GaZnAg2Ca4 (R-3m) by DFT-r2SCAN (remark: metallic, and in good metals electrons carry most of the heat) => Pugh's ratio B/G 1.62, longitudinal wave velocity 4.14 km s⁻¹, transverse elastic wave velocity vt 2.41 km s⁻¹, average speed of sound 2.67 km s⁻¹, Debye temperature (ΘD) 273 K, minimum lattice contribution to the thermal conductivity 0.59 W/m·K
Al2Nb3N (P4132) by DFT-r2SCAN (remark: metallic, and in good metals electrons carry most of the heat) => Pugh's ratio B/G 1.70, longitudinal wave velocity 7.49 km s⁻¹, transverse elastic wave velocity vt 4.30 km s⁻¹, average speed of sound 4.78 km s⁻¹, Debye temperature (ΘD) 583 K, minimum lattice contribution to the thermal conductivity 1.5 W/m·K
Al2Y6N (Fm-3m) by DFT-r2SCAN (remark: metallic, and in good metals electrons carry most of the heat) => Pugh's ratio B/G 1.43, longitudinal wave velocity 5.24 km s⁻¹, transverse elastic wave velocity vt 3.15 km s⁻¹, average speed of sound 3.48 km s⁻¹, Debye temperature (ΘD) 356 K, minimum lattice contribution to the thermal conductivity 0.76 W/m·K
SnCdNa2S4 (I-4) by r2SCAN+rVV10 => Pugh's ratio B/G 3.78, longitudinal wave velocity 3.37 km s⁻¹, transverse elastic wave velocity vt 1.49 km s⁻¹, average speed of sound 1.68 km s⁻¹, Debye temperature (ΘD) 169 K, minimum lattice contribution to the thermal conductivity 0.40 W/m·K
HfBa2F8 (Cm) by DFT-r2SCAN => Pugh's ratio B/G 1.99, longitudinal wave velocity 3.90 km s⁻¹, transverse elastic wave velocity vt 2.14 km s⁻¹, average speed of sound 2.39 km s⁻¹, Debye temperature (ΘD) 286 K, minimum lattice contribution to the thermal conductivity 0.73 W/m·K
Cs2Pt(IO3)6 (R-3) by DFT-r2SCAN => Pugh's ratio B/G 1.44, longitudinal wave velocity 3.07 km s⁻¹, transverse elastic wave velocity vt 1.84 km s⁻¹, average speed of sound 2.04 km s⁻¹, Debye temperature (ΘD) 235 K, minimum lattice contribution to the thermal conductivity 0.57 W/m·K
Sn4Al2Sr3 (C2/m) by DFT-r2SCAN (remark: metallic, and in good metals electrons carry most of the heat) => Pugh's ratio B/G 1.69, longitudinal wave velocity 3.87 km s⁻¹, transverse elastic wave velocity vt 2.23 km s⁻¹, average speed of sound 2.47 km s⁻¹, Debye temperature (ΘD) 238 K, minimum lattice contribution to the thermal conductivity 0.48 W/m·K
V2MoAl (P42/mmc) by DFT-r2SCAN (remark: metallic, and in good metals electrons carry most of the heat) => Pugh's ratio B/G 2.89, longitudinal wave velocity 6.55 km s⁻¹, transverse elastic wave velocity vt 3.19 km s⁻¹, average speed of sound 3.58 km s⁻¹, Debye temperature (ΘD) 440 K, minimum lattice contribution to the thermal conductivity 1.2 W/m·K
AlGaPd2Ba (P4/nmm) by DFT-r2SCAN (remark: metallic, and in good metals electrons carry most of the heat) => Pugh's ratio B/G 4.04, longitudinal wave velocity 3.31 km s⁻¹, transverse elastic wave velocity vt 1.43 km s⁻¹, average speed of sound 1.61 km s⁻¹, Debye temperature (ΘD) 173 K, minimum lattice contribution to the thermal conductivity 0.44 W/m·K
CrSr3N3 (P63/m) by DFT-r2SCAN (remark: metallic, and in good metals electrons carry most of the heat) => Pugh's ratio B/G 1.59, longitudinal wave velocity 4.75 km s⁻¹, transverse elastic wave velocity vt 2.77 km s⁻¹, average speed of sound 3.08 km s⁻¹, Debye temperature (ΘD) 340 K, minimum lattice contribution to the thermal conductivity 0.79 W/m·K
SnBaP (P4/nmm) by r2SCAN+rVV10 (remark: metallic, and in good metals electrons carry most of the heat) => Pugh's ratio B/G 2.48, longitudinal wave velocity 3.54 km s⁻¹, transverse elastic wave velocity vt 1.81 km s⁻¹, average speed of sound 2.03 km s⁻¹, Debye temperature (ΘD) 190 K, minimum lattice contribution to the thermal conductivity 0.39 W/m·K
GaSc3Te2 (C2/m) by DFT-r2SCAN (remark: metallic, and in good metals electrons carry most of the heat) => Pugh's ratio B/G 1.69, longitudinal wave velocity 4.68 km s⁻¹, transverse elastic wave velocity vt 2.69 km s⁻¹, average speed of sound 2.99 km s⁻¹, Debye temperature (ΘD) 307 K, minimum lattice contribution to the thermal conductivity 0.67 W/m·K
RbP5 (Pmc21) by r2SCAN+rVV10 => Pugh's ratio B/G 1.52, longitudinal wave velocity 4.27 km s⁻¹, transverse elastic wave velocity vt 2.53 km s⁻¹, average speed of sound 2.80 km s⁻¹, Debye temperature (ΘD) 285 K, minimum lattice contribution to the thermal conductivity 0.60 W/m·K
SrBiO5As (P-1) by DFT-r2SCAN => Pugh's ratio B/G 1.49, longitudinal wave velocity 3.66 km s⁻¹, transverse elastic wave velocity vt 2.18 km s⁻¹, average speed of sound 2.41 km s⁻¹, Debye temperature (ΘD) 286 K, minimum lattice contribution to the thermal conductivity 0.71 W/m·K
CrAg2F5 (Immm) by r2SCAN+U => Pugh's ratio B/G 3.08, longitudinal wave velocity 4.24 km s⁻¹, transverse elastic wave velocity vt 2.02 km s⁻¹, average speed of sound 2.27 km s⁻¹, Debye temperature (ΘD) 284 K, minimum lattice contribution to the thermal conductivity 0.81 W/m·K
Sr2Pt3AuZn4 (P-4m2) by DFT-r2SCAN (remark: metallic, and in good metals electrons carry most of the heat) => Pugh's ratio B/G 5.48, longitudinal wave velocity 3.35 km s⁻¹, transverse elastic wave velocity vt 1.28 km s⁻¹, average speed of sound 1.45 km s⁻¹, Debye temperature (ΘD) 160 K, minimum lattice contribution to the thermal conductivity 0.45 W/m·K
ErKS2 (R-3m) by r2SCAN+rVV10 => Pugh's ratio B/G 1.53, longitudinal wave velocity 4.63 km s⁻¹, transverse elastic wave velocity vt 2.74 km s⁻¹, average speed of sound 3.03 km s⁻¹, Debye temperature (ΘD) 309 K, minimum lattice contribution to the thermal conductivity 0.66 W/m·K
VO12S3 (P-1) by r2SCAN+rVV10 => Pugh's ratio B/G 1.26, longitudinal wave velocity 4.04 km s⁻¹, transverse elastic wave velocity vt 2.51 km s⁻¹, average speed of sound 2.77 km s⁻¹, Debye temperature (ΘD) 354 K, minimum lattice contribution to the thermal conductivity 0.93 W/m·K
TeO3 (R-3c) by DFT-r2SCAN => Pugh's ratio B/G 0.97, longitudinal wave velocity 6.50 km s⁻¹, transverse elastic wave velocity vt 4.28 km s⁻¹, average speed of sound 4.69 km s⁻¹, Debye temperature (ΘD) 618 K, minimum lattice contribution to the thermal conductivity 1.6 W/m·K
Pd3NiTi3As4 (Pm) by DFT-r2SCAN (remark: metallic, and in good metals electrons carry most of the heat) => Pugh's ratio B/G 2.50, longitudinal wave velocity 5.31 km s⁻¹, transverse elastic wave velocity vt 2.71 km s⁻¹, average speed of sound 3.04 km s⁻¹, Debye temperature (ΘD) 357 K, minimum lattice contribution to the thermal conductivity 0.93 W/m·K
Au2AgPdBa8 (P2/m) by DFT-r2SCAN (remark: metallic, and in good metals electrons carry most of the heat) => Pugh's ratio B/G 2.29, longitudinal wave velocity 2.31 km s⁻¹, transverse elastic wave velocity vt 1.21 km s⁻¹, average speed of sound 1.35 km s⁻¹, Debye temperature (ΘD) 110 K, minimum lattice contribution to the thermal conductivity 0.20 W/m·K
ZrBa2F8 (Pnma) by DFT-r2SCAN => Pugh's ratio B/G 2.03, longitudinal wave velocity 4.18 km s⁻¹, transverse elastic wave velocity vt 2.28 km s⁻¹, average speed of sound 2.54 km s⁻¹, Debye temperature (ΘD) 308 K, minimum lattice contribution to the thermal conductivity 0.81 W/m·K
ZnSeO3 (Pbca) by DFT-r2SCAN => Pugh's ratio B/G 2.13, longitudinal wave velocity 4.43 km s⁻¹, transverse elastic wave velocity vt 2.38 km s⁻¹, average speed of sound 2.66 km s⁻¹, Debye temperature (ΘD) 332 K, minimum lattice contribution to the thermal conductivity 0.90 W/m·K
ZrNbCo (Fmmm) by DFT-r2SCAN (remark: metallic, and in good metals electrons carry most of the heat) => Pugh's ratio B/G 4.32, longitudinal wave velocity 5.15 km s⁻¹, transverse elastic wave velocity vt 2.17 km s⁻¹, average speed of sound 2.45 km s⁻¹, Debye temperature (ΘD) 286 K, minimum lattice contribution to the thermal conductivity 0.81 W/m·K